[r2SCAN] Ba(N3)Cl [P21/m, monoclinic], temp. 300 K: median mean free path of heat carriers = 13 nm, median group velocity v_g of the heat carriers = 2.1 km s⁻¹, median τ_ph (heat carriers) = 5.7 ps
[r2SCAN] MnTi3Te6 [R-3, rhombohedral]: shear modulus μ = 27.9 GPa, Young's modulus = 67.9 GPa, negative ratio of transverse to axial strain = 0.21, crystal density = 6.09 g/cm³, bulk modulus −V(∂P/∂V) = 38.8 GPa, universal anisotropic index = 0.31
[r2SCAN with HSE06 band edges] Hf2Pd2AlSb [I-42d, tetragonal], antimony-site tellurium (Te_Sb), defect formation energy minimized over growth conditions: E_form (E_F at midgap) = 0.78 eV
[LDA] ordered Mg2Ta0.5Nb0.5N3 [Cm, monoclinic]: effective mass of electrons = 0.89 mₑ
[r2SCAN] NdIr2P2 [P4/nmm]: volume = 16.6 Å³ per atom
[r2SCAN+rVV10] La4N2Te3 [C2/m, monoclinic]: N-site V_zz = -1.65 ×10²¹ V/m², η of the EFG at N = 0.47, N quadrupolar coupling constant C_Q (absolute value) = 0.816 MHz, highest zero-field quadrupole resonance frequency of the N nuclei = 0.708 MHz
[r2SCAN] Sr2CaOs9Pt3Sb36 [P-3]: crystal density = 9.22 g/cm³, ΔE vs. competing phases = 0 meV atom⁻¹, cohesive energy of the solid = 4.00 eV atom⁻¹
[r2SCAN] Ca3Fe2Sn7 [Cmmm, orthorhombic]: Fermi-level DOS projected onto Ca 3d orbitals (per eV per Ca atom) = 0.28, Fermi-level DOS projected onto Fe 3d orbitals (per eV per Fe atom) = 1.14, Fermi-level DOS projected onto Sn 5s orbitals (per eV per Sn atom) = 0.052, Fermi-level DOS projected onto Sn 5p orbitals (per eV per Sn atom) = 0.36
[r2SCAN+U] Ca2BiNiO6 [P21/m, monoclinic]: second-order elastic constant C11 = 201 GPa, second-order elastic constant C12 = 89.4 GPa, second-order elastic constant C13 = 96.0 GPa, second-order elastic constant C22 = 206 GPa, second-order elastic constant C23 = 96.4 GPa, second-order elastic constant C33 = 209 GPa
[r2SCAN] YZr5O12 [P1, triclinic]: F_vib including zero-point energy at 50 K = 66 meV atom⁻¹, F_vib including zero-point energy at 100 K = 65 meV atom⁻¹, F_vib including zero-point energy at 200 K = 57 meV atom⁻¹, F_vib including zero-point energy at 298 K = 41 meV atom⁻¹, F_vib including zero-point energy at 600 K = -42 meV atom⁻¹, F_vib including zero-point energy at 1000 K = -208 meV atom⁻¹
[vdW-DF3-opt2] BaSrNiH4 [Cmcm, orthorhombic]: effective mass of electrons = 0.55 mₑ
[HSE06] CsFeGaF6(11-20) surface [P312, trigonal], 10.8 Å slab: valence band maximum below the vacuum level = 5.93 eV
[r2SCAN] LaIrPtIn5 [Imm2]: computed VBM–CBM gap = 0.00 eV
[r2SCAN+rVV10] LaYAg2Bi4 [P4mm]: Fermi-level DOS projected onto La 5d orbitals (per eV per La atom) = 0.30, Fermi-level DOS projected onto La 4f orbitals (per eV per La atom) = 0.14, Fermi-level DOS projected onto Y 4d orbitals (per eV per Y atom) = 0.32, Fermi-level DOS projected onto Ag 4d orbitals (per eV per Ag atom) = 0.058, Fermi-level DOS projected onto Bi 6s orbitals (per eV per Bi atom) = 0.025, Fermi-level DOS projected onto Bi 6p orbitals (per eV per Bi atom) = 0.50
[r2SCAN+U] YVO3 [C2/c]: second-order elastic constant C11 = 268 GPa, second-order elastic constant C12 = 114 GPa, second-order elastic constant C13 = 139 GPa, second-order elastic constant C22 = 287 GPa, second-order elastic constant C23 = 158 GPa, second-order elastic constant C33 = 295 GPa
[HSE06+D3] C18H22P2O4 [P-1, triclinic]: computed lowest direct band-gap energy E_dir = 4.188 eV
[PBEsol] Ba2CaSnSe2S2 [P2/m]: E_form = -1.65 eV atom⁻¹
[r2SCAN] Na4Zr2Si3O12 [R-3c, rhombohedral]: P_sp = 0.0 μC/cm2
[r2SCAN+U shifted to the HSE06 gap] Li4CrReO6 [C2, monoclinic]: computed absorption onset relative to the band gap = 0.08 eV, direct optical absorption onset E_onset at 10 μm⁻¹ = 1.89 eV, optical absorption coefficient for vertical transitions at a wavelength of 589 nm = 2.7 per μm, photovoltaic efficiency limit of a 0.5 μm film from direct optical transitions = 16.7 %
[PBEsol] ordered Na0.5Li0.5O(11-20) surface [P63/mmc, hexagonal], 4.9 Å slab: surface electron affinity (EA) = 1.89 eV
[HSE06] SrSn5Te6 [C2/m, monoclinic]: computed lowest direct band-gap energy E_dir = 0.710 eV, directionally averaged hole effective mass (harmonic mean) = 0.119 mₑ
[HSE06] trigonal magnesium arsenide: computed VBM–CBM gap = 1.52 eV [experiment: Mg3As2 (cubic, Ia-3): band gap = 2.6 eV]
[r2SCAN with HSE06 band edges] BaSi7N10 [Pc, monoclinic], silicon self-interstitial (Si_i), defect formation energy minimized over growth conditions (remark: further charges may be stable): formation energy (charge -4, Fermi level at VBM) = 22.61 eV
[r2SCAN] Na2PdIn2O6 [C2/m, monoclinic]: valence-band separation E_v1 − E_v2 = 0.00 eV